r2SCAN+U gives CsCuO<sub>2</sub> (Cmcm, no. 63) a volume of the unit cell (16 atoms) of 350.6 Å³. PBE+D3(BJ) gives MoReS2Se2 (P3m1) a unit cell volume (Z = 1) of 108.6 Å³. PBEsol predicts that TaCu<sub>3</sub> (Fm-3m, no. 225) has a volume of the conventional unit cell of 205.9 Å³ and a number of atoms in the cell of 16. r2SCAN+D3(BJ)-ATM gives KHI<sub>2</sub> (I4/mcm, no. 140) a conventional cell volume of 540.0 Å³ and a number of formula units Z of 4. r²SCAN predicts that La<sub>4</sub>Ga<sub>6</sub>O<sub>15</sub> (Ima2, no. 46) has a unit cell volume (100 atoms) of 1357 Å³. r²SCAN gives BaCaSi (Pnma) a cell volume V of 396.8 Å³, a number of formula units Z of 4 and a volume per atom of 33.07 Å³. r²SCAN predicts that RbDySe2 (R-3m) has a conventional cell volume (hexagonal axes, Z = 3) of 367.1 Å³. r²SCAN predicts that K<sub>2</sub>SnCl<sub>3</sub>F (Cc, no. 9) has a cell volume (28 atoms) of 768.9 Å³. r²SCAN predicts that K<sub>2</sub>W<sub>3</sub>Mo<sub>3</sub>Se<sub>6</sub> (P-6, no. 174) has a unit cell volume of 329.8 Å³ and a number of formula units Z of 1. r2SCAN+U gives Ba4Fe3O10 (Cmce) a unit cell volume (Z = 4) of 923.4 Å³. r2SCAN-L gives VPt3 (Pm-3m) a conventional cell volume of 60.34 Å³ and a number of formula units Z of 1. r2SCAN+SOC gives Ti<sub>2</sub>Ta<sub>2</sub>C<sub>3</sub> (C2/m, no. 12) a cell volume V (14 atoms) of 168.4 Å³. r²SCAN predicts that NiRhGe<sub>4</sub> (P4/mmm, no. 123) has a cell volume of 96.36 Å³ and a number of atoms in the cell of 6. PBE+D3 gives trigonal Se (P3<sub>2</sub>21, no. 154) a conventional cell volume (3 atoms) of 77.19 Å³. PBEsol predicts that MgLu<sub>2</sub>TiO<sub>6</sub> (P4/mmm, no. 123) has a cell volume of 110.1 Å³ and a number of formula units Z of 1. PBEsol gives SrB2C2 (I4/mcm) a volume of the unit cell of 232.0 Å³ and a number of formula units Z of 4. PET-MAD-S 1.6+D3(BJ) (machine-learned potential) predicts that 4H-SnS<sub>2</sub> has a unit-cell volume (6 atoms) of 137.7 Å³. r²SCAN gives Al<sub>3</sub>B<sub>2</sub>Sb<sub>5</sub> (I-4m2, no. 119) a unit cell volume (Z = 2) of 494.0 Å³ and a volume per atom of 24.70 Å³. r²SCAN predicts that NbSnS<sub>3</sub>Se (Ima2, no. 46) has a cell volume of 585.5 Å³ and a number of atoms in the cell of 24. r²SCAN predicts that Ti<sub>5</sub>S<sub>2</sub> (C2/c, no. 15) has a unit cell volume of 427.3 Å³ and a number of atoms in the cell of 28. r2SCAN+U predicts that KAgCrF<sub>6</sub> (P2/m, no. 10) has a unit cell volume (9 atoms) of 139.8 Å³ and a volume per atom of 15.53 Å³. PET-OMat-S (machine-learned potential) gives CuCrO2 (C2/m) (remark: doubtful) a unit cell volume (8 atoms) of 91.83 Å³ and a volume per atom of 11.48 Å³. LDA predicts that KLaO<sub>2</sub> (R-3m, no. 166) has a unit cell volume (hexagonal axes) of 212.5 Å³ and a number of atoms in the cell of 12. PBE gives NbSi<sub>3</sub>C<sub>2</sub>Ge<sub>2</sub> (P3m1, no. 156) a cell volume V of 115.9 Å³, a number of atoms in the cell of 8 and a volume per atom of 14.48 Å³. PBEsol gives Y<sub>2</sub>ScIn<sub>3</sub>Al<sub>2</sub>N<sub>8</sub> (Pm, no. 6) a cell volume (16 atoms) of 188.4 Å³. r²SCAN gives Rb<sub>5</sub>Ba<sub>2</sub>MnSi<sub>2</sub> (Amm2, no. 38) a unit cell volume of 2309 Å³ and a number of formula units Z of 4. SOGGA predicts that MgCdTeS (Cm, no. 8) has a unit cell volume (16 atoms) of 449.6 Å³. HSEsol gives Nb3Zn (Pm-3n) a cell volume V of 132.4 Å³ and a number of formula units Z of 2. PBE gives Zn (Fm-3m) a unit cell volume (4 atoms) of 60.60 Å³ and a volume per atom of 15.15 Å³. vdW-DF-cx+U predicts that CuHg<sub>2</sub>BS<sub>4</sub> (I-4, no. 82) has a cell volume V of 305.3 Å³ and a number of formula units Z of 2. PET-OMat-S (machine-learned potential) gives C<sub>2</sub>Si<sub>3</sub> (R3m, no. 160) a cell volume (hexagonal axes) of 353.4 Å³ and a number of formula units Z of 6. r²SCAN gives Y<sub>3</sub>HfN<sub>4</sub> (Cmmm, no. 65) a unit cell volume (Z = 2) of 219.0 Å³.